ZrMoTc2 in Fm-3m, wavelength: 633, thickness: 10 by DFT-PBEsol => plasma energy (minimum over polarisation directions) 4.20 eV, reflectance at 633 nm 69 %, plasmonic quality factor −ε1/ε2 at 633 nm 0.10, L* colour parameter 85, color coordinate a* 0.00, b* 2
CaBC in P-6m2, wavelength: 633, thickness: 10 by DFT-PBEsol => plasma energy (minimum over polarisation directions) 4.44 eV, reflectance at 633 nm 26 %, plasmonic quality factor −ε1/ε2 at 633 nm 0.00, L* colour parameter 53, color coordinate a* 6, b* 2
TiRh7 in Fm-3m, wavelength: 800, thickness: 10 by DFT-PBEsol => plasma energy (minimum over polarisation directions) 6.96 eV, reflectance at 800 nm 79 %, plasmonic quality factor −ε1/ε2 at 800 nm 0.68, L* colour parameter 90, color coordinate a* 0.00, b* 3
CuHgS2 in I-42d by DFT-r2SCAN => plasma energy (minimum over polarisation directions) 3.27 eV, solar absorptance of a flat surface 56 %, visible light transmission (VLT) at 200 nm film thickness 21 %
NaPtB in Pbam, wavelength: 633, thickness: 10 by DFT-PBEsol => plasma energy (minimum over polarisation directions) 2.97 eV, spectral width of the transparent region above the lowest plasmon frequency 0.00 eV, reflectance at 633 nm 15 %, plasmonic quality factor −ε1/ε2 at 633 nm 0.00, L* colour parameter 54, color coordinate a* -2
CaTi2Al14Si6 in Fd-3m, wavelength: 555, thickness: 10 by DFT-PBEsol => plasma energy (minimum over polarisation directions) 3.73 eV, ratio of the second-largest to the largest principal plasma energy 1, reflectance at 555 nm 77 %, plasmonic quality factor −ε1/ε2 at 555 nm 1.00, L* colour parameter 90, color coordinate a* 1
SnSb in P-3m1, wavelength: 633, thickness: 10 by DFT-r2SCAN => plasma energy (minimum over polarisation directions) 3.52 eV, ratio of the second-largest to the largest principal plasma energy 0.99, reflectance at 633 nm 84 %, plasmonic quality factor −ε1/ε2 at 633 nm 1.49, L* colour parameter 94, color coordinate a* 0.00
Cs4PtAu3 in P-6m2 by r2SCAN+rVV10 => plasma energy (minimum over polarisation directions) 1.15 eV, solar absorptance of a flat surface 65 %, plasmonic quality factor −ε1/ε2 at 1064 nm 1.36, reflectance at 1064 nm 44 %, visible light transmission (VLT) at 10 nm film thickness 82 %, reflectance contrast between polarisations at 1064 nm 73 points
LiMgIrSn in F-43m by DFT-r2SCAN => plasma energy (minimum over polarisation directions) 6.66 eV, solar absorptance of a flat surface 34 %, plasmonic quality factor −ε1/ε2 at 250 nm 0.00, reflectance at 250 nm 32 %, visible light transmission (VLT) at 10 nm film thickness 43 %, reflectance contrast between polarisations at 250 nm 0 points
LaCuSb2 in P4/nmm, wavelength: 633, thickness: 10 by r2SCAN+rVV10 => plasma energy (minimum over polarisation directions) 1.39 eV, reflectance at 633 nm 45 %, plasmonic quality factor −ε1/ε2 at 633 nm 0.00, L* colour parameter 74, color coordinate a* -1, b* -1
Cs3AuHg in R3c, wavelength: 633, thickness: 200 by DFT-r2SCAN => plasma energy (minimum over polarisation directions) 1.18 eV, spectral width of the transparent region above the lowest plasmon frequency 0.00 eV, reflectance at 633 nm 34 %, plasmonic quality factor −ε1/ε2 at 633 nm 0.41, L* colour parameter 50, color coordinate a* 19
BaTh2P3 in P-3m1 by r2SCAN+rVV10 => plasma energy (minimum over polarisation directions) 2.02 eV, solar absorptance of a flat surface 66 %, plasmonic quality factor −ε1/ε2 at 633 nm 0.00, reflectance at 633 nm 31 %, visible light transmission (VLT) at 10 nm film thickness 49 %, reflectance contrast between polarisations at 633 nm 4 points